Calculated properties

compound	symmetry	functional	result
ScCrCu2O4	C2/m, #12	r2SCAN	unit cell volume 188.9 Å³; number of formula units Z 2
Ni4La2Si3Ge	Amm2, #38	PBE	unit cell volume 337.7 Å³; number of atoms in the cell 20; volume per atom 16.89 Å³
ordered In0.5Al0.5N	P3m1, #156	PET-MAD-S 1.6 (machine-learned potential)	unit cell volume (4 atoms) 51.50 Å³; volume per atom 12.87 Å³
RaNa2P2	I4/mmm, #139	r2SCAN+rVV10	unit cell volume (10 atoms) 253.4 Å³
Rh6In3Sn2B2	P-62m	r2SCAN	volume of the unit cell (Z = 1) 209.8 Å³
MoWTeSe3	P-6m2, #187	r2SCAN+rVV10	unit cell volume 261.8 Å³; number of atoms in the cell 12
Ir2Co	P-3m1, #164	PBEsol	unit cell volume 39.02 Å³; number of atoms in the cell 3; volume per atom 13.01 Å³
InSbTe2	R-3m, #166	r2SCAN+rVV10	volume of the unit cell (hexagonal axes, Z = 3) 376.0 Å³
SrCsSbBr6	P312, #149	HSE06	unit cell volume (Z = 1) 406.9 Å³; volume per atom 45.21 Å³
SnSe5	C2/m, #12	HSE06	unit cell volume (12 atoms) 330.8 Å³; volume per atom 27.57 Å³
MnHfO8As	P2_1/m, #11	r2SCAN+rVV10	cell volume (Z = 2) 360.6 Å³; volume per atom 16.39 Å³
Y3BiSb2	Immm	r2SCAN+rVV10	unit cell volume (Z = 2) 360.8 Å³; volume per atom 30.07 Å³